{"formula": "orthorhombic W2TiVSe8", "sg": "Cmm2", "xc": "PBEsol", "unit-cell volume (Z = 2) [Å³]": 506.1, "volume per atom [Å³]": 21.09}
{"formula": "orthorhombic ordered In0.5Al0.5N", "sg": "Pmc2_1", "xc": "MACE-MPA-0 (machine-learned potential)", "volume of the conventional unit cell [Å³]": 104.2, "number of atoms in the cell": 8}
{"formula": "rhombohedral Mn3ZnS2Te2", "sg": "R3m", "xc": "r2SCAN", "remark": "not the ground state", "unit cell volume (hexagonal axes, Z = 3) [Å³]": 627.8, "volume per atom [Å³]": 26.16}
{"formula": "orthorhombic Cs2Po", "sg": "Pnma", "xc": "r2SCAN+rVV10", "volume of the conventional unit cell (Z = 4) [Å³]": 611.4}
{"formula": "orthorhombic ZrNb3O8", "sg": "Cmmm", "xc": "PBE", "unit cell volume (Z = 2) [Å³]": 295.4, "volume per atom [Å³]": 12.31}
{"formula": "cubic Ba2AuAs", "sg": "Fm-3m", "xc": "LDA", "unit cell volume (Z = 4) [Å³]": 468.4, "volume per atom [Å³]": 29.28}
{"formula": "Y4Mn3Ga16", "sg": "P4/mmm", "xc": "PBE", "unit-cell volume [Å³]": 419.1, "number of atoms in the cell": 23}
{"formula": "manganochromite (Cr2MnO4)", "xc": "PET-OMat-S (machine-learned potential)", "remark": "not the ground state", "unit cell volume (56 atoms) [Å³]": 637.6, "volume per atom [Å³]": 11.39}
{"formula": "MgCdSe2", "sg": "P-3m1", "xc": "MACE-MPA-0 (machine-learned potential)", "unit cell volume (12 atoms) [Å³]": 269.9}
{"formula": "orthorhombic NiCu", "sg": "Cmmm", "xc": "EAM (force field)", "cell volume V [Å³]": 46.21, "number of atoms in the cell": 4, "volume per atom [Å³]": 11.55}
{"formula": "triclinic In3Au6BiSb2", "sg": "P1", "xc": "PBEsol", "unit cell volume [Å³]": 260.5, "number of atoms in the cell": 12}
{"formula": "tetragonal Fe2Co2Pt3", "sg": "I4mm", "xc": "PET-OMat-S (machine-learned potential)", "cell volume [Å³]": 186.9, "number of atoms in the cell": 14}
{"formula": "C5H3NO3S", "sg": "Pna21", "xc": "r2SCAN+rVV10", "unit cell volume (Z = 4) [Å³]": 585.5}
{"formula": "Y2SbTe", "sg": "R3m", "xc": "vdW-DF-cx", "unit-cell volume (hexagonal axes) [Å³]": 348.1, "number of atoms in the cell": 12}
{"formula": "CoInSn2", "sg": "P-3m1", "xc": "r2SCAN", "conventional cell volume (4 atoms) [Å³]": 85.36}
{"formula": "orthorhombic LaPdIn2", "sg": "Cmcm", "xc": "r2SCAN", "volume of the conventional unit cell [Å³]": 381.6, "number of atoms in the cell": 16}
{"formula": "orthorhombic iron diboride", "sg": "Pmmn", "xc": "r2SCAN", "unit cell volume [Å³]": 45.54, "number of atoms in the cell": 6}
{"formula": "Ta3Se3S", "sg": "Cm", "xc": "MACE-MPA-0 (machine-learned potential)", "conventional cell volume [Å³]": 267.1, "number of atoms in the cell": 14}
{"formula": "MgCd2S3", "sg": "P-3m1", "xc": "r2SCAN+D3(BJ)-ATM", "volume of the unit cell [Å³]": 115.1, "number of formula units Z": 1}
{"formula": "Al4NP2As", "sg": "Pmm2", "xc": "r2SCAN", "unit-cell volume [Å³]": 143.3, "number of formula units Z": 1, "volume per atom [Å³]": 17.91}
{"formula": "orthorhombic ReFeB2", "sg": "Amm2", "xc": "HSEsol", "remark": "doubtful", "unit cell volume (8 atoms) [Å³]": 72.56}
{"formula": "In3GaN4", "sg": "Pm", "xc": "LDA", "cell volume [Å³]": 113.5, "number of atoms in the cell": 8, "volume per atom [Å³]": 14.18}
{"formula": "Hf2BSb", "sg": "P63/mmc", "xc": "r2SCAN", "volume of the unit cell [Å³]": 147.4, "number of formula units Z": 2}
{"formula": "monoclinic ordered Ga0.4Al0.6P", "sg": "Cm", "xc": "N12", "volume of the conventional unit cell [Å³]": 395.5, "number of atoms in the cell": 20}
{"formula": "monoclinic KSbP2S6", "sg": "P2_1", "xc": "r2SCAN+rVV10", "volume of the unit cell [Å³]": 488.0, "number of formula units Z": 2}
{"formula": "trigonal Cu2ThBr6", "sg": "P-31m", "xc": "optB88-vdW", "unit cell volume (Z = 1) [Å³]": 251.9}
{"formula": "RuCu2", "sg": "Immm", "xc": "r2SCAN", "unit cell volume [Å³]": 74.05, "number of formula units Z": 2}
{"formula": "Hg", "sg": "P63/mmc", "xc": "PBEsol", "unit cell volume [Å³]": 93.83, "number of atoms in the cell": 4}
{"formula": "Sc4SbS3", "sg": "Pmm2", "xc": "HSE06", "unit cell volume (8 atoms) [Å³]": 159.3}
{"formula": "tetragonal La7BiSb2N2", "sg": "I4/mmm", "xc": "r2SCAN+rVV10", "unit cell volume (Z = 2) [Å³]": 673.4, "volume per atom [Å³]": 28.06}
{"formula": "hexagonal RuSe", "sg": "P6_3/mmc", "xc": "r2SCAN", "volume of the conventional unit cell [Å³]": 65.92, "number of atoms in the cell": 4}
{"formula": "CdHgMg4S6", "sg": "P3m1", "xc": "HSE06", "unit cell volume (Z = 1) [Å³]": 284.4}